DFT results

At the r2SCAN+D3(BJ)-ATM level, Ba3P2O8 (R-3m) shows a cell volume (hexagonal axes, Z = 3) of 568.8 Å³.
At the r2SCAN level, BaCa<sub>3</sub>S<sub>4</sub> (Cmmm) shows a cell volume of 411.2 Å³ and a number of formula units Z of 2.
At the r2SCAN level, Mg4Pt7Ga6 (Im-3m) shows a cell volume (34 atoms) of 548.8 Å³.
At the revTPSS level, Bi<sub>2</sub>Mo<sub>2</sub>O<sub>9</sub> (P2<sub>1</sub>/c) shows a cell volume (104 atoms) of 1549 Å³.
According to r2SCAN+rVV10, Cl<sub>6</sub>PtW (P-1) has a cell volume (Z = 6) of 1218 Å³ and a volume per atom of 25.38 Å³.
According to PBE, Al<sub>2</sub>InSb<sub>3</sub> (P3m1) has a cell volume of 194.1 Å³, a number of formula units Z of 1 and a volume per atom of 32.34 Å³.
At the optB86b-vdW level, BS (P63/mmc) shows a cell volume (8 atoms) of 109.6 Å³.
At the HSE06 level, CK<sub>2</sub>N<sub>2</sub> (I4/mmm) shows a cell volume (Z = 2) of 246.5 Å³ and a volume per atom of 24.65 Å³.
At the vdW-DF level, AgAuLa (I4mm) shows a cell volume (6 atoms) of 153.2 Å³.
According to r2SCAN, As<sub>3</sub>GaIn<sub>2</sub> (P3m1) has a cell volume (6 atoms) of 159.6 Å³.
According to r2SCAN+U, Ca<sub>2</sub>HLiMn<sub>2</sub>O<sub>15</sub>Si<sub>5</sub> (P-1) has a cell volume (Z = 2) of 591.2 Å³ and a volume per atom of 11.37 Å³.
At the r2SCAN+rVV10 level, Pb<sub>5</sub>Te<sub>7</sub> (C2/m) shows a cell volume (24 atoms) of 832.1 Å³.